Computed values

Compound & Space group & Functional & Result \\
\hline
Mg3Sb2 & Fdd2 & r²SCAN+rVV10 shifted to the HSE06 gap & refractive index at long wavelengths 3.31; electronic permittivity 11.0; refractive index at 589 nm 4.17; birefringence at long wavelengths 0.441; birefringence at 589 nm 0.673; onset of direct absorption at 1 per μm 1.30 eV \\
K4N2Br3 & C2/c & r²SCAN+rVV10 shifted to the HSE06 gap & refractive index at long wavelengths 1.59; electronic permittivity 2.52; refractive index at 589 nm 1.58; birefringence at long wavelengths 0.028; birefringence at 589 nm 0.063; onset of direct absorption at 1 per μm 2.03 eV \\
Cs$_{2}$YbP$_{2}$O$_{7}$ & Cm & r²SCAN shifted to the HSE06 gap & refractive index at long wavelengths 1.68; electronic permittivity 2.81; refractive index at 589 nm 1.72; birefringence at long wavelengths 0.025; birefringence at 589 nm 0.027; onset of direct absorption at 1 per μm 2.49 eV \\
Ca$_{4}$NpN$_{5}$ & I4/m & r²SCAN shifted to the HSE06 gap + SOC & refractive index at long wavelengths 2.49; electronic permittivity 6.19; refractive index at 589 nm 2.72; birefringence at long wavelengths 0.066; birefringence at 589 nm 0.017; onset of direct absorption at 1 per μm 2.35 eV \\
C17H20O3 & P-1 & r²SCAN+rVV10 shifted to the HSE06 gap & refractive index at long wavelengths 1.69; electronic permittivity 2.86; refractive index at 589 nm 1.72; birefringence at long wavelengths 0.237; birefringence at 589 nm 0.272; Abbe number 30 \\
Li8PtO6 & R-3 & r²SCAN shifted to the HSE06 gap & refractive index at long wavelengths 1.92; electronic permittivity 3.67; refractive index at 589 nm 1.96; birefringence at long wavelengths 0.035; birefringence at 589 nm 0.041; Abbe number 27 \\
Nd5As2O10Cl & C2/m & r²SCAN shifted to the HSE06 gap & refractive index at long wavelengths 1.99; electronic permittivity 3.98; refractive index at 589 nm 2.04; birefringence at long wavelengths 0.075; birefringence at 589 nm 0.081; Abbe number 34 \\
Rb$_{2}$PtAs$_{2}$S$_{6}$ & P$\bar{3}$ & r²SCAN+rVV10 shifted to the HSE06 gap & refractive index at long wavelengths 2.59; electronic permittivity 6.71; refractive index at 589 nm 3.00; birefringence at long wavelengths 0.357; birefringence at 589 nm 0.616; onset of direct absorption at 1 per μm 2.17 eV \\
Fr2LuAgF6 & Fm-3m & r²SCAN shifted to the HSE06 gap & refractive index at long wavelengths 1.59; electronic permittivity 2.53; refractive index at 589 nm 1.60; Abbe number 76; onset of direct absorption at 1 per μm 6.33 eV; calculated onset above band gap 1.20 eV \\
VP$_{3}$O$_{9}$ & P2$_{1}$2$_{1}$2$_{1}$ & r²SCAN+U shifted to the HSE06 gap & refractive index at long wavelengths 1.66; electronic permittivity 2.75; refractive index at 589 nm 1.68; birefringence at long wavelengths 0.027; birefringence at 589 nm 0.031; Abbe number 53 \\
NaPb$_{2}$NpO$_{6}$ & P2$_{1}$/c & r²SCAN shifted to the HSE06 gap + SOC & refractive index at long wavelengths 2.27; electronic permittivity 5.13; refractive index at 589 nm 2.45; birefringence at long wavelengths 0.139; birefringence at 589 nm 0.161; onset of direct absorption at 1 per μm 2.28 eV \\
NiNb$_{3}$(PO$_{4}$)$_{6}$ & P1 & r²SCAN+U shifted to the HSE06 gap & refractive index at long wavelengths 1.86; electronic permittivity 3.48; refractive index at 589 nm 2.08; birefringence at long wavelengths 0.135; birefringence at 589 nm 0.367; onset of direct absorption at 1 per μm 2.11 eV \\
CsMoF5 & C2/c & r²SCAN+U shifted to the HSE06 gap & refractive index at long wavelengths 1.55; electronic permittivity 2.41; refractive index at 589 nm 1.57; birefringence at long wavelengths 0.063; birefringence at 589 nm 0.067; Abbe number 41 \\
Li$_{2}$Sr$_{3}$Si$_{2}$ & Pbcm & r²SCAN shifted to the HSE06 gap & refractive index at long wavelengths 3.66; electronic permittivity 13.4; refractive index at 589 nm 4.40; birefringence at long wavelengths 0.194; birefringence at 589 nm 1.462; onset of direct absorption at 1 per μm 1.18 eV \\
Na2Au2P2S6 & C2 & r²SCAN shifted to the HSE06 gap & refractive index at long wavelengths 2.38; electronic permittivity 5.67; refractive index at 589 nm 2.54; birefringence at long wavelengths 0.133; birefringence at 589 nm 0.233; Abbe number 9.0 \\
BaCuO$_{2}$ & Cmcm & r²SCAN shifted to the HSE06 gap & refractive index at long wavelengths 2.22; electronic permittivity 4.93; refractive index at 589 nm 2.40; birefringence at long wavelengths 0.840; birefringence at 589 nm 1.188; onset of direct absorption at 1 per μm 3.24 eV \\
SrCa$_{2}$(TeO$_{3}$)$_{3}$ & P2$_{1}$ & r²SCAN shifted to the HSE06 gap & refractive index at long wavelengths 1.83; electronic permittivity 3.36; refractive index at 589 nm 1.87; birefringence at long wavelengths 0.073; birefringence at 589 nm 0.081; Abbe number 29 \\
CaFe$_{2}$Sb$_{2}$(PO$_{4}$)$_{6}$ & R$\bar{3}$ & r²SCAN+U shifted to the HSE06 gap & refractive index at long wavelengths 1.70; electronic permittivity 2.88; refractive index at 589 nm 1.72; birefringence at long wavelengths 0.015; birefringence at 589 nm 0.016; Abbe number 36 \\
Zn$_{2}$AlAsO$_{6}$ & C2/c & r²SCAN shifted to the HSE06 gap & refractive index at long wavelengths 1.86; electronic permittivity 3.45; refractive index at 589 nm 1.89; birefringence at long wavelengths 0.023; birefringence at 589 nm 0.024; Abbe number 43 \\
LiPb(CO3)2 & R-3 & r²SCAN shifted to the HSE06 gap & refractive index at long wavelengths 2.27; electronic permittivity 5.14; refractive index at 589 nm 2.58; birefringence at long wavelengths 0.474 \\
CeMgPN & R$\bar{3}$m & r²SCAN shifted to the HSE06 gap & refractive index at long wavelengths 3.14; electronic permittivity 9.88; refractive index at 589 nm 4.50; birefringence at long wavelengths 0.240; birefringence at 589 nm 0.226; onset of direct absorption at 1 per μm 1.93 eV \\
La$_{9}$In$_{5}$S$_{21}$ & R3 & r²SCAN shifted to the HSE06 gap & refractive index at long wavelengths 2.52; electronic permittivity 6.34; refractive index at 589 nm 2.67; birefringence at long wavelengths 0.014; birefringence at 589 nm 0.011; Abbe number 13 \\
HgZnSe$_{2}$ & Cm & r²SCAN+rVV10 shifted to the HSE06 gap & refractive index at long wavelengths 2.85; electronic permittivity 8.12; refractive index at 589 nm 2.99; birefringence at long wavelengths 0.049; birefringence at 589 nm 0.087; onset of direct absorption at 1 per μm 0.99 eV \\
PbCPH6Cl3 & Pm & r²SCAN+rVV10 shifted to the HSE06 gap & refractive index at long wavelengths 1.94; electronic permittivity 3.78; refractive index at 589 nm 2.03; birefringence at long wavelengths 0.063; birefringence at 589 nm 0.072; Abbe number 14 \\
SrCr2(P2O7)2 & P-1 & r²SCAN+U shifted to the HSE06 gap & refractive index at long wavelengths 1.70; electronic permittivity 2.89; refractive index at 589 nm 1.72; birefringence at long wavelengths 0.024; birefringence at 589 nm 0.028; Abbe number 54 \\
LaY$_{3}$Al$_{4}$O$_{12}$ & R32 & r²SCAN shifted to the HSE06 gap & refractive index at long wavelengths 1.94; electronic permittivity 3.77; refractive index at 589 nm 1.97; birefringence at long wavelengths 0.039; birefringence at 589 nm 0.040; Abbe number 55 \\
KSeO$_{2}$Cl & P2$_{1}$/m & r²SCAN shifted to the HSE06 gap & refractive index at long wavelengths 1.89; electronic permittivity 3.58; refractive index at 589 nm 2.04; birefringence at long wavelengths 0.564; birefringence at 589 nm 0.853; onset of direct absorption at 1 per μm 3.01 eV \\
Li$_{5}$PaSe$_{5}$ & C2/m & r²SCAN shifted to the HSE06 gap & refractive index at long wavelengths 2.36; electronic permittivity 5.56; refractive index at 589 nm 2.65; birefringence at long wavelengths 0.034; birefringence at 589 nm 0.164; onset of direct absorption at 1 per μm 2.46 eV \\
Lu$_{3}$AgO$_{6}$ & P$\bar{1}$ & r²SCAN shifted to the HSE06 gap & refractive index at long wavelengths 2.30; electronic permittivity 5.31; refractive index at 589 nm 2.52; birefringence at long wavelengths 0.497; birefringence at 589 nm 0.710; onset of direct absorption at 1 per μm 2.53 eV \\
YbMg2RuH8 & P-3m1 & r²SCAN shifted to the HSE06 gap & refractive index at long wavelengths 2.25; electronic permittivity 5.08; refractive index at 589 nm 2.66; birefringence at long wavelengths 0.032; birefringence at 589 nm 0.051; onset of direct absorption at 1 per μm 2.19 eV \\
CoSbP & P2$_{1}$/c & r²SCAN shifted to the HSE06 gap & refractive index at long wavelengths 4.85; electronic permittivity 23.5; refractive index at 589 nm 5.57; birefringence at long wavelengths 0.218; birefringence at 589 nm 0.401; onset of direct absorption at 1 per μm 1.02 eV \\
Ca$_{2}$Al(OH)$_{6}$I·2H$_{2}$O & P1 & r²SCAN+rVV10 shifted to the HSE06 gap & refractive index at long wavelengths 1.62; electronic permittivity 2.62; refractive index at 589 nm 1.64; birefringence at long wavelengths 0.033; birefringence at 589 nm 0.034; Abbe number 43 \\